DFT results

When Zr2SeS2 [#15] is calculated with r2SCAN, the n(Zr 4d) per atom summed over filled states is 2.9, the n(Se 4p) per atom summed over filled states is 4.5, the centroid of the occupied Se 4p PDOS (EF = 0) is -3.98 eV, the n(S 3p) per atom summed over filled states is 4.6 and the centroid of the occupied S 3p PDOS (EF = 0) is -4.67 eV.

When Mn3Sb2 [#132] is calculated with r2SCAN, the ΔHf is -0.14 eV per atom.

We ran r2SCAN on Ba2SrYO4 [P2/m] and found that its avg. Bader vol. (Ba) is 24.8 Å^3, its avg. Bader vol. (Sr) is 16.6 Å^3, its avg. Bader vol. (Y) is 13.4 Å^3 and its avg. Bader vol. (O) is 15.7 Å^3.

When Ba2CuFeO3S [#129] (-1.2% (100) biaxial strain) is calculated with PBEsol, the V/N is 15.7 Å^3/atom.

When Co5Al3Ga3 [#44] is calculated with MACE-MPA-0 (machine-learned potential), the ΔHf is -0.42 eV per atom.

We ran HSE06 on Hf3W2Se9Te [#156] and found that its electronic density of states near the Fermi level (within about 0.4 eV) is 0.194 states/eV per atom.

We ran r2SCAN+rVV10 on the hexagonal MoS2(0001)/foordite SnNb2O6(100) interface and found that its work of separation is 0.220 J m⁻², its shortest interatomic distance across the interface is 3.40 Å and its potential step due to the interface dipole is 0.186 eV.

We ran PBEsol on a Cd substitutional on Al (next to 6 Al, 2 Mo, 2 Rh and 2 W) in WMoRhAl5 [#123] (1/20 substitution) and found that its energy of substitution is 1.38 eV.

When FeGaAl [#47] is calculated with r2SCAN, the Fe 3d partial density of states at the Fermi level per eV per Fe atom is 0.16, the Ga 4s partial density of states at the Fermi level per eV per Ga atom is 0.005, the Ga 4p partial density of states at the Fermi level per eV per Ga atom is 0.039 and the Al 3p partial density of states at the Fermi level per eV per Al atom is 0.038.

When CaYAg2Ga4 [Amm2] is calculated with r2SCAN+SOC, the electronic density of states near the Fermi level (within about 0.2 eV) is 0.289 states/eV per atom.

When Zn3CoS4 [#121] (temperature: 300, mass of: Co, mass: 112.4) is calculated with Boltzmann equation in r2SCAN, with Co's mass set to 112.4 (remark: without scattering by spins), the r2SCAN lattice thermal conductivity κ_lat in the b direction at 300 K from the Boltzmann transport equation with one element's mass altered is 40.47 W/(m·K) and the phonon thermal conductivity in the c direction at 300 K from the BTE with r2SCAN force constants and one element assigned a different mass is 39.69 W/(m·K).

When InAlTe2 [R3m] is calculated with PBEsol, the ΔHf is -0.29 eV per atom.

We ran r2SCAN+rVV10 on non-crystalline 44.9Al2O3–55.1ZrO2 (mol%) (remark: a learned potential made the glass) and found that its density (d) is 4.239 g/cm3, its Young's modulus E is 146.182 GPa, its mean cationic coordination number ⟨CN⟩ is 5.351, its average nearest-neighbor bond length is 1.956 Å and its formation energy relative to the pure elements is -3.400 eV per atom.

When Cs2RbGaO3 [#12] is calculated with r2SCAN, the Eg (r2SCAN, no SOC) is 3.30 eV.

When a neutral vacancy on the Fe sublattice (site 2 of 2) in LaFe2Si [#160] (32-atom simulation cell) is calculated with PBEsol, the electronic density of states near the Fermi level (within about 0.4 eV) is 0.933 states/eV per atom, the near-EF spin polarization is 3.62 % and the highest spin magnetic moment among all atomic sites is 1.527 μ_B.

When LaRuAsN [P4/nmm] is calculated with r2SCAN, the shear modulus is 79.0 GPa, the elastic modulus is 203 GPa, the Poisson's ratio is 0.28, the theoretical density is 7.89 g/cm3, the hydrostatic bulk modulus is 153 GPa and the universal anisotropy index A^U is 0.09.

When GdZnInSe3 [Cmcm] is calculated with r2SCAN+rVV10, the energy above the convex hull is 73 meV per atom, the crystal binding energy relative to isolated atoms is 4.00 eV per atom and the theoretical density is 5.99 g/cm3.

We ran PBEsol on V3Te [#221] and found that its minimum optical phonon frequency ω_min at the Γ point (imaginary modes negative) is 133.6 1/cm.

We ran r2SCAN+rVV10 on K4Y3InS8 [#166] and found that its V/N is 25.1 Å^3/atom.

When Hf2MoRu(110) surface [#123] (11.4 Å thick film) is calculated with mBEEF (remark: doubtful: it includes the strain energy of another functional's geometry), the surface formation energy is 2.40 J m⁻².

When La2AgAs2O [#12] is calculated with MACE-MPA-0+D3(BJ) (machine-learned potential), the V/N is 21.7 Å^3/atom.

We ran r2SCAN on Sc3Ti4WN8 [#139] and found that its theoretical density is 6.37 g/cm3, its crystal binding energy relative to isolated atoms is 6.61 eV per atom and its total density of states (TDOS) at EF is 0.36 per eV per atom.

When NiHfF6(210) surface [#225] (outermost layer F (out of NiHfF4), subsurface a half layer of F, NiHfF3 (out of NiHfF4) and 2 F, from the bulk band edges) is calculated with r2SCAN+U, the surface ionisation energy is 9.40 eV.

When In2O3 [C2/m] (-3% biaxial strain in the (001) plane) is calculated with r2SCAN (remark: doubtful), the hole effective mass (harmonic mean over directions) is 1.891 m0.

We ran r2SCAN on TaPd6Ag [#123] and found that its bulk modulus K is 182 GPa.

We ran r2SCAN+rVV10 on LaMg3Sb3 [#148] and found that its elastic constant C11 is 79.7 GPa, its elastic constant C12 is 29.2 GPa, its elastic constant C13 is 25.5 GPa, its elastic constant C33 is 69.4 GPa, its elastic constant C44 is 31.2 GPa and its elastic constant C14 is 1.3 GPa.

We ran r2SCAN on Zr4SiC3 [#194] and found that its theoretical density is 6.06 g/cm3, its energy relative to competing phases is 54 meV per atom, its crystal binding energy relative to isolated atoms is 7.23 eV per atom and its total density of states (TDOS) at EF is 0.24 per eV per atom.

When Pd8Sn2Bi [#71] is calculated with r2SCAN, the interband ε2 at 3 eV is 8.9 and the interband ε2 at 5 eV is 6.4.

When Na3IrF6 [P21/c] is calculated with r2SCAN + spin-orbit coupling, the valence-band spin-splitting energy is 0.00 meV, the linear spin-splitting coefficient for holes is 0.00 eV Å, the spin-orbit-induced spin splitting in the conduction band is 0.00 meV and the linear spin-splitting coefficient of the conduction band is 0.00 eV Å.

When the 119Sn Mössbauer spectrum of Ti3NbSn2 [#65] is calculated with r2SCAN, the Sn IS vs. CaSnO3 or SnO2 is 1.62 mm/s, the QS(Sn) is -0.30 mm/s, the Sn-site Vzz is 3.67 ×10²¹ V/m² and the η of the EFG at Sn is 0.08.

We ran HSE06 on Rb3CeDy3Se8 [R-3m] (remark: 4f levels left out) and found that its calculated smallest direct gap is 2.02 eV.

When Fe on Al's site in Bi2Al4O9 [Pbam] (site 4e at 0 0 0.26) is calculated with HSE06, the charge-state transition level (1+/0) referenced to the VBM is 0.60 eV, the charge-state transition level (1+/0) under the CBM is 3.49 eV, the charge-state transition level (0/1-) referenced to the VBM is 3.33 eV and the charge-state transition level (0/1-) under the CBM is 0.77 eV.